{"compound": "Cs3Ag2PdBr9", "space_group": "P-3m1", "method": "r2SCAN+rVV10", "field gradient Vzz (Ag) [×10²¹ V/m²]": 0.60, "field gradient's asymmetry (Ag)": 0.00}
{"compound": "Mn2Ga4O9", "space_group": "C2/c", "method": "r2SCAN+U", "field gradient Vzz (Mn) [×10²¹ V/m²]": -5.61, "field gradient's asymmetry (Mn)": 0.50, "quadrupole coupling size (Mn) [MHz]": 44.7, "highest NQR line (Mn) [MHz]": 12.8}